## Ru6SbZr5 (space group Immm, #71)
DFT-r2SCAN results
mean Bader charge (Zr): 1.57 e
mean Bader charge (Ru): -1.30 e
mean Bader charge (Sb): -0.04 e

## NbRu3Ta2 (space group Pmma, #51)
DFT-r2SCAN results
mean Bader charge (Ta): 1.13 e
mean Bader charge (Nb): 1.24 e
mean Bader charge (Ru): -1.17 e

## CeGe3Pd5 (space group Pnma, #62)
DFT-r2SCAN results
mean Bader charge (Ce): 1.58 e
mean Bader charge (Pd): -0.41 e
mean Bader charge (Ge): 0.15 e

## C3HfNb2 (space group Immm, #71)
DFT-r2SCAN results
mean Bader charge (Hf): 2.04 e
mean Bader charge (Nb): 1.86 e
mean Bader charge (C): -1.92 e

## La6GeBi2Te3 (space group C2/m)
r2SCAN+rVV10 results
mean Bader charge (La): 1.55 e
mean Bader charge (Ge): -1.95 e
mean Bader charge (Bi): -1.60 e
mean Bader charge (Te): -1.38 e

## MnSi2Zr (space group Immm, #71)
DFT-r2SCAN results
mean Bader charge (Zr): 1.47 e
mean Bader charge (Mn): 0.06 e
mean Bader charge (Si): -0.76 e

## B2 MoW
DFT-r2SCAN results
mean Bader charge (W): -0.06 e
mean Bader charge (Mo): 0.06 e

## In3IBrCl (space group P21/m)
r2SCAN+rVV10 results
mean Bader charge (In): 0.68 e
mean Bader charge (I): -0.63 e
mean Bader charge (Br): -0.69 e
mean Bader charge (Cl): -0.73 e

## Tl2MoF5 (space group C2/c)
r2SCAN+U results
mean Bader charge (Tl): 0.88 e
mean Bader charge (Mo): 2.17 e
mean Bader charge (F): -0.79 e

## AlMn2Pt (space group I-4m2, #119)
DFT-r2SCAN results
mean Bader charge (Mn): 0.46 e
mean Bader charge (Pt): -2.46 e
mean Bader charge (Al): 1.54 e

## HfPt4Ta (space group C2/m, #12)
DFT-r2SCAN results
mean Bader charge (Hf): 1.96 e
mean Bader charge (Ta): 1.82 e
mean Bader charge (Pt): -0.94 e

## CP3Sc6 (space group P2_1/c, #14)
DFT-r2SCAN results
mean Bader charge (Sc): 1.51 e
mean Bader charge (C): -2.50 e
mean Bader charge (P): -2.19 e

## In3IrSc3Sn2 (space group P-62m, #189)
DFT-r2SCAN results
mean Bader charge (Sc): 1.50 e
mean Bader charge (Ir): -1.87 e
mean Bader charge (In): 0.08 e
mean Bader charge (Sn): -1.44 e

## F8NaPu2 (space group P-1, #2)
r2SCAN+U results
mean Bader charge (Na): 0.92 e
mean Bader charge (Pu): 2.62 e
mean Bader charge (F): -0.77 e

## BiGaMg14 (space group Amm2, #38)
DFT-r2SCAN results
mean Bader charge (Ga): -1.75 e
mean Bader charge (Bi): -2.19 e

## Br2I4Rb2Re (space group C2/m, #12)
r2SCAN+rVV10 results
mean Bader charge (Rb): 0.85 e
mean Bader charge (Re): 1.18 e
mean Bader charge (I): -0.45 e
mean Bader charge (Br): -0.54 e